Calculated properties

HSE06 predicts that Rb2Tl12Te7 in P-6 has a magnetic moment of 0.00 μB/formula unit.
r2SCAN predicts that Zr2NbSe in P4/nmm has a magnetic moment of 0.00 μB/formula unit.